| Compound | Symmetry | System | Theory | Remark | Result | measured |
|---|---|---|---|---|---|---|
| FeAl₆ | No. 63 | - | r2SCAN | - | plasma frequency 3.22 eV; rms Fermi velocity 4.16 ×10⁵ m/s; resistivity times mean free path 22.8 ×10⁻¹⁶ Ω m²; lowest plasma frequency 1.81 eV; highest plasma frequency 4.01 eV; resistivity times mean free path along best axis 16.4 ×10⁻¹⁶ Ω m² | - |
| Ca₂BN₂F | No. 62 | (100) slab, outermost layer Ca, subsurface F | r2SCAN | - | surface energy 1.1 J/m² | - |
| LaNb₂Al₄ | No. 139 | - | PBEsol+DMFT | - | largest lasting moment of a d shell in the paramagnet 0.150 μB; largest instantaneous moment of a d shell 1.766 μB; mass enhancement of the quasiparticles 1.069 | - |
| Li4MgZn11In20Te8Se36 | C2 | neutral Te vacancy | r2SCAN+rVV10 | - | change of the net moment by a vacancy 0.00 μB | - |
| CsMgZnF₆ | No. 74 | - | HSE06 | - | theoretical least direct gap 0.54 eV | - |
| Mg₅MnSb₄ | No. 156 | - | r2SCAN+rVV10 | - | volume 25 Å³ per atom | - |
| NbFe₄Sn | No. 216 | - | r2SCAN | - | formation energy 0.0 eV per atom | - |
| Sr₃Al₂O₆ | No. 148 | - | HSE06 | - | theoretical least direct gap 4.97 eV; theoretical band gap with spin-orbit coupling 4.94 eV | Sr3Al2O6 (Pa-3): band gap = 6.3 eV |
| non-crystalline In–Sn–Zn–O (15.1 at.% In, 15.1 at.% Sn, 8.5 at.% Zn and 61.3 at.% O) | - | - | r2SCAN+rVV10 | a learned potential made the glass; this method failed its lab check; its conductivities tend to be low | Allen-Feldman thermal conductivity (100 K) 0.452 W/(m K); Allen-Feldman thermal conductivity (150 K) 0.594 W/(m K); Allen-Feldman thermal conductivity (200 K) 0.692 W/(m K); Allen-Feldman thermal conductivity (250 K) 0.760 W/(m K); Allen-Feldman thermal conductivity (400 K) 0.863 W/(m K); Allen-Feldman thermal conductivity (500 K) 0.894 W/(m K) | - |
| Cs2PbZn2S4 | C2/m | - | r2SCAN+rVV10 | - | energy above hull 21 meV/atom; cohesive energy 3.34 eV/atom; density 4.97 g/cm³; formation energy with spin-orbit coupling -1.054 eV/atom | - |
| non-crystalline SiSbTeSe (atomic ratio Si:Sb:Te:Se = 13:20:35:32) | - | - | r2SCAN+rVV10 | a learned potential made the glass | density 4.88 g/cm³ | - |
| CuZnGaSe₃ | No. 8 | Mg on the Ga site | r2SCAN with HSE06 band edges | - | transition level above valence band (0/-1) 0.32 eV; transition level below conduction band (0/-1) 0.88 eV | - |
| Ca₂Rh₁₂Si₇ | No. 147 | - | r2SCAN | - | resistivity times mean free path along worst axis 26.1 ×10⁻¹⁶ Ω m² | - |
| Ac₂NiOsO₈ | No. 2 | - | r2SCAN+U | - | energy above hull 77 meV/atom; density 8.23 g/cm³; formation energy with spin-orbit coupling -2.219 eV/atom | - |
| CaPd5Si3 | Pnma | - | r2SCAN | - | resistivity times mean free path along worst axis 36.0 ×10⁻¹⁶ Ω m² | - |
| K₂MoO₃S | No. 12 | - | r2SCAN | - | mean electron effective mass 6.50 electron masses | - |
| Cs₂TiO(P₂O₇) | No. 19 | - | r2SCAN | - | field gradient Vzz (Ti) 0.94 ×10²¹ V/m²; field gradient's asymmetry (Ti) 0.81; quadrupole coupling size (Ti) 5.63 MHz; highest NQR line (Ti) 1.12 MHz | - |
| Ba₂InGe₂ | No. 12 | - | r2SCAN | - | volume 32 Å³ per atom | - |
| Ta₃N₅ | No. 63 | Ru on the Ta site, on the 8f position with (x, y, z) = (0, 0.13, 0.56) | r2SCAN with HSE06 band edges | - | zero phonon line (hole capture at charge -1) 1.42 eV; relaxation energy (hole capture at charge -1) 0.44 eV; mean phonon energy (hole capture at charge -1) 67 meV; lower bound on the Huang Rhys factor (hole capture at charge -1) 6.6; classical barrier to nonradiative capture (hole capture at charge -1) 0.55 eV; emission peak if radiative (hole capture at charge -1) 0.98 eV | - |
| GeV₂O₄F₂ | No. 62 | - | r2SCAN+U | - | vibrational free energy (50 K) 72 meV/atom; vibrational free energy (100 K) 71 meV/atom; vibrational free energy (200 K) 64 meV/atom; vibrational free energy (298 K) 50 meV/atom; vibrational free energy (600 K) -28 meV/atom; vibrational free energy (1000 K) -187 meV/atom | - |
| Mn₂AsO₆ | No. 136 | - | r2SCAN+U | - | mean Bader basin volume (Mn) 7.1 Å³; mean Bader basin volume (As) 6.1 Å³; mean Bader basin volume (O) 11.1 Å³ | - |
| AlP0.754As0.246 | F-43m | random alloy | r2SCAN | - | mixing energy 3.7 meV/atom; interaction parameter 0.040 eV per shared site; density 2.71 g/cm³; volume above Vegard's law -0.1 % | - |
| Er₃FeSi₃ | No. 12 | - | r2SCAN | 4f moments left out | log moment slope with log volume 1.14; hydrostatic bulk modulus 98.5 GPa | - |
| Ba₁₀Bi₄O₃ | No. 139 | - | r2SCAN+rVV10 | - | rms displacement at 298 K (Ba, c) 0.128 Å; rms displacement at 298 K (Ba, perpendicular to c) 0.122 Å; rms displacement at 298 K (Bi, c) 0.107 Å; rms displacement at 298 K (Bi, perpendicular to c) 0.115 Å; rms displacement at 298 K (O, c) 0.147 Å; rms displacement at 298 K (O, perpendicular to c) 0.107 Å | - |
| chalcopyrite CuBS₂ | - | S monovacancy | r2SCAN with HSE06 band edges | further charges may be stable | unpaired electrons (charge +2) 0.00; unpaired electrons (charge 0) 0.00; unpaired electrons (charge -1) 1; unpaired electrons (charge -2) 0.00 | - |
| TlNpNbO₆ | No. 163 | - | r2SCAN+U | - | sizes of spin moments (with spin-orbit coupling, Np) 0.97 μB; net spin moment (with spin-orbit coupling) 0.94 μB per formula unit | - |
| FePd₄Au₃ | No. 123 | - | r2SCAN | - | nearest neighbours (Fe–Pd) 2.72 Å; nearest neighbours (Pd–Au) 2.72 Å | - |
| GaSnSe3 | P-31m | +0.75% biaxial strain in the (0001) plane | r2SCAN+D3(BJ) | - | lattice constant a 6.651 Å; lattice constant c 6.823 Å; density 5.403 g/cm³; mean distance to the nearest neighbour 2.579 Å; shortest distance from Se to its first shell of neighbours 2.559 Å; longest distance from Se to its first shell of neighbours 2.658 Å | - |
| Cs₂AgVS₄ | No. 70 | - | r2SCAN+rVV10 | - | vibrational free energy (50 K) 31 meV/atom; vibrational free energy (100 K) 25 meV/atom; vibrational free energy (200 K) 0.0 meV/atom; vibrational free energy (298 K) -36 meV/atom; vibrational free energy (600 K) -186 meV/atom; vibrational free energy (1000 K) -444 meV/atom | - |
| Y2Ni4IrGe3 | P-4m2 | - | r2SCAN | - | permittivity at 633 nm (ε1) -4.4; permittivity at 633 nm (ε2) 19 | - |
| Sr₂TiRh₄As₃ | No. 115 | - | r2SCAN | - | permittivity at 633 nm (ε1) 4.8; permittivity at 633 nm (ε2) 16 | - |
| Zn₂GaO₂N | No. 36 | (010) slab, outermost layer Zn₂GaO₂N, subsurface Zn₂GaO₂N | r2SCAN | - | surface energy 1.4 J/m² | - |